Simulation summary

* Rb2AuF4 (space group I4/mmm, No. 139): DFT (r2SCAN) density 5.23 g/cm³, energy above competing phases 110 meV/atom, cohesive energy 3.31 eV/atom, states at Fermi level 0.09 per eV per atom
* La2InSe4Cl (space group Pbam), gap: HSE06, wavelength: 589, thickness: 500: r²SCAN+rVV10 theoretical Kane energy of the transition across the least direct gap 0.59 eV
* K2Cu3ScO6 (space group R-3m), double counting: following, kelvin: 600: PBEsol+DMFT at 600 K, paramagnetic paramagnet's gap by DMFT 0.0 eV, mass enhancement by DMFT 2.5, electronic heat capacity coefficient γ by DMFT, per formula unit 50.8 mJ/(mol K²), paramagnet's largest lasting local moment along one axis by DMFT 0.5 μB, largest instantaneous local moment along one axis by DMFT 0.89 μB
* ordered Li3MoI4.5Br1.5 (space group P-62m, No. 189): r²SCAN+D4 energy of formation -1.03 eV/atom
* Ti2CGe MAX phase (space group P63/mmc): DFT (r2SCAN) (remark: doubtful) density of states within about 0.2 eV of the Fermi level 0.390 states/eV per atom
* LiBaP7 (space group R3m): DFT (r2SCAN) volume 27.3 Å³/atom
* HfO2: monoclinic HfO2 with 2 C and 1 N added, and 1 O removed, in charge state +1, structure 4e1270: PBEsol energy from the start -1.88 eV
* 3C-SiC, under uniaxial strain of -2.4% in the [110] direction: GFN1-xTB (tight binding) mean electron mass 0.43 m_e; vs experimental value: unstrained SiC (zincblende, F-43m): electron mass 0.31 m_e